Simulation summary

tetragonal FrGdS<sub>4</sub> (space group P4/nbm) by r2SCAN+rVV10 => volume of the unit cell (Z = 2) 314.0 Å³, volume per atom 26.17 Å³
CsCl-type LaCd (space group Pm-3m) by HSE06 => volume of the unit cell (2 atoms) 61.56 Å³
cubic TiPtZnAl (space group F-43m) by r2SCAN => volume of the unit cell (16 atoms) 238.4 Å³
tetragonal CoPtNi<sub>2</sub> (space group I-4m2) by r2SCAN => volume of the unit cell 95.68 Å³, number of formula units Z 2
cubic TiNb<sub>2</sub>Mo (space group Fm-3m) by r2SCAN => volume of the unit cell 272.8 Å³, number of atoms in the cell 16, volume per atom 17.05 Å³
orthorhombic Cs<sub>2</sub>Zn<sub>3</sub>S<sub>4</sub> (space group Ibam) by r2SCAN+rVV10 => volume of the unit cell 902.5 Å³, number of formula units Z 4
CdSnMgO3 (space group Pmm2) by r2SCAN => volume of the unit cell 207.5 Å³, number of atoms in the cell 12
corderoite (Hg<sub>3</sub>S<sub>2</sub>Cl<sub>2</sub>) by PBE => volume of the unit cell (28 atoms) 779.2 Å³, volume per atom 27.83 Å³
SbInNi2O6 (space group R3) by PBEsol => volume of the unit cell (hexagonal axes) 327.9 Å³, number of atoms in the cell 30
cubic CsRbAuBr (space group F-43m) by OFR2 => volume of the unit cell 574.1 Å³, number of atoms in the cell 16
rhombohedral HgZnSn<sub>2</sub>O<sub>6</sub> (space group R3) by PET-OMAD-S (machine-learned potential) => volume of the unit cell (hexagonal axes, 30 atoms) 369.2 Å³
trigonal Fe<sub>2</sub>Co<sub>5</sub>Pt<sub>3</sub> (space group P3m1) by EAM (force field) => volume of the unit cell (Z = 1) 125.4 Å³
tetragonal Cs<sub>3</sub>RbSe<sub>2</sub> (space group P-4m2) by HSE06 => volume of the unit cell 292.8 Å³, number of formula units Z 1, volume per atom 48.79 Å³
trigonal MnCo<sub>3</sub>Ge<sub>2</sub> (space group P-3m1) by r2SCAN => volume of the unit cell 70.26 Å³, number of formula units Z 1, volume per atom 11.71 Å³
LaTiRh2Zn (space group I-4m2) by SevenNet-l3i5 (machine-learned potential) => volume of the unit cell (Z = 2) 192.0 Å³, volume per atom 19.20 Å³
tetragonal Ba<sub>2</sub>Pd<sub>4</sub>AuP<sub>3</sub> (space group P-4m2) by PBEsol => volume of the unit cell (10 atoms) 192.8 Å³, volume per atom 19.28 Å³
SnC7 (space group Cm) by GFN1-xTB (tight binding) (remark: doubtful: it relaxed to a cell whose proportions differ from the given one's by over 8%) => volume of the unit cell (Z = 2) 145.1 Å³
hexagonal CuSe (space group P6<sub>3</sub>mc) by r2SCAN+D3(BJ) => volume of the unit cell 78.83 Å³, number of formula units Z 2
trigonal MgBeS<sub>2</sub> (space group P3m1) by r2SCANh => volume of the unit cell (Z = 1) 67.12 Å³, volume per atom 16.78 Å³
cubic Ba<sub>2</sub>PtFeZn<sub>6</sub> (space group Fm-3m) by r2SCAN => volume of the unit cell 890.2 Å³, number of formula units Z 4
tetragonal ScPt<sub>6</sub>Zn (space group P4/mmm) by r2SCAN => volume of the unit cell (Z = 1) 122.0 Å³, volume per atom 15.25 Å³
wurtz-kesterite Cu<sub>2</sub>ZnSiS<sub>4</sub> by PBEsol => volume of the unit cell (16 atoms) 281.4 Å³
orthorhombic InGaAlAs<sub>3</sub> (space group Imm2) by revPBE+D4+SOC => volume of the unit cell 291.3 Å³, number of formula units Z 2
tetragonal PdPtAgGa (space group I4/mmm) by vdW-DF3-opt2 => volume of the unit cell 245.1 Å³, number of formula units Z 4, volume per atom 15.32 Å³
triclinic ordered YSe<sub>1.5</sub>S<sub>0.5</sub> (space group P1) by SevenNet-0+D3(BJ) (machine-learned potential) => volume of the unit cell (6 atoms) 150.8 Å³
triclinic Pt<sub>4</sub>Bi<sub>3</sub>Sb<sub>5</sub> (space group P1) by r2SCAN => volume of the unit cell (12 atoms) 288.2 Å³
monoclinic Cu<sub>2</sub>CdSiSe<sub>2</sub>Te<sub>2</sub> (space group C2) by PBEsol0 => volume of the unit cell 390.8 Å³, number of atoms in the cell 16
monoclinic Cu<sub>3</sub>Mg<sub>2</sub>TaO<sub>6</sub> (space group C2/m) by r2SCAN => volume of the unit cell (Z = 2) 281.8 Å³, volume per atom 11.74 Å³
GdPb3 (space group R-3m) by HSE06 => volume of the unit cell (hexagonal axes) 346.3 Å³, number of formula units Z 3
trigonal Li<sub>3</sub>GdSb<sub>2</sub> (space group P-3m1) by PBE => volume of the unit cell (6 atoms) 130.2 Å³
tetragonal Sr<sub>2</sub>GeO<sub>4</sub> (space group I4/mmm) by SevenNet-l3i5 (machine-learned potential) => volume of the unit cell 188.8 Å³, number of atoms in the cell 14, volume per atom 13.48 Å³
rhombohedral K<sub>3</sub>P<sub>4</sub>N<sub>6</sub>F<sub>4</sub>(PF<sub>6</sub>) (space group R-3) by r2SCAN => volume of the unit cell (hexagonal axes) 979.9 Å³, number of atoms in the cell 72